Calculated properties

We ran DFT (PBEsol) on Ru$_5$Ni$_2$Si$_2$Ge$_2$ in P3m1 and found that its unit-cell volume (Z = 1) is 146.7 Å³.

When ZrSb in Cmcm is calculated with PET-OMat-S (machine-learned potential), the unit-cell volume is 571.0 Å³, the number of formula units Z is 12 and the volume per atom is 23.79 Å³.

When ScBN$_2$ in C2/m is calculated with rev-vdW-DF2, the unit-cell volume (16 atoms) is 147.1 Å³ and the volume per atom is 9.195 Å³.

When HgGaAlS$_3$Se in P1 is calculated with SevenNet-l3i5 (machine-learned potential), the unit-cell volume is 170.8 Å³, the number of atoms in the cell is 7 and the volume per atom is 24.40 Å³.

We ran SevenNet-l3i5 (machine-learned potential) on MnNi$_4$Au in P$\bar{1}$ (remark: not the ground state) and found that its unit-cell volume (6 atoms) is 74.25 Å³.

When ordered In$_{0.5}$Ga$_{0.5}$P in R$\bar{3}$m is calculated with DFT (PBE), the unit-cell volume (hexagonal axes, 12 atoms) is 230.2 Å³ and the volume per atom is 19.18 Å³.

When NbCo in P4/mmm is calculated with HSE12s, the unit-cell volume (2 atoms) is 27.51 Å³.

When GeSi$_7$C$_8$ in R3m is calculated with DFT (PBE), the unit-cell volume (hexagonal axes) is 514.0 Å³ and the number of formula units Z is 3.

When NaCl-type scandium monobismuthide is calculated with DFT (r2SCAN), the unit-cell volume (Z = 4) is 217.2 Å³.

When B$_3$P$_2$Sb in Imm2 is calculated with DFT (PBE), the unit-cell volume (12 atoms) is 163.8 Å³.

When Ca$_5$Bi$_2$O$_2$ in P4/mmm is calculated with DFT (PBEsol), the unit-cell volume (9 atoms) is 211.5 Å³ and the volume per atom is 23.50 Å³.

When Ni$_6$BC in P2$_1$/m is calculated with DFT (r2SCAN), the unit-cell volume is 145.6 Å³, the number of formula units Z is 2 and the volume per atom is 9.100 Å³.

We ran DFT (r2SCAN) on RhSn$_2$ in Fm$\bar{3}$m and found that its unit-cell volume is 256.4 Å³ and its number of atoms in the cell is 12.

When GaAlNSb in Pmm2 is calculated with DFT (PBE), the unit-cell volume is 75.92 Å³ and the number of atoms in the cell is 4.

We ran r²SCAN+rVV10 on RbMnNpS$_4$ in P2$_1$/m and found that its unit-cell volume is 345.4 Å³ and its number of atoms in the cell is 14.

We ran DFT (r2SCAN) on RuCu$_2$ in Cmcm and found that its unit-cell volume is 148.9 Å³, its number of atoms in the cell is 12 and its volume per atom is 12.41 Å³.

When oxygen in R$\bar{3}$ is calculated with r²SCAN+D4, the unit-cell volume (hexagonal axes) is 222.1 Å³ and the number of atoms in the cell is 18.

When ordered SiAs$_{0.5}$P$_{0.5}$ in Amm2 is calculated with PET-MAD-S 1.6 (machine-learned potential), the unit-cell volume (24 atoms) is 410.7 Å³.

When Ag4Au2TaNbSe8 in P-4m2 is calculated with r²SCAN+SOC, the unit-cell volume is 466.5 Å³ and the number of atoms in the cell is 16.

We ran rev-vdW-DF2 on Tl$_2$GeBr$_6$ in Fm$\bar{3}$m and found that its unit-cell volume (36 atoms) is 1073 Å³ and its volume per atom is 29.81 Å³.

We ran MACE-MPA-0 (machine-learned potential) on CrTiZrN3 in P3m1 and found that its unit-cell volume is 59.71 Å³ and its number of formula units Z is 1.

When Ca$_2$Cu$_2$Si in C2/c is calculated with DFT (r2SCAN), the unit-cell volume is 388.8 Å³ and the number of formula units Z is 4.

When TlSrHg$_2$ in Fm$\bar{3}$m is calculated with PET-OMAD-S (machine-learned potential), the unit-cell volume is 425.2 Å³ and the number of atoms in the cell is 16.

We ran DFT (PBEsol) on elemental manganese in P6/mmm and found that its unit-cell volume (3 atoms) is 31.15 Å³.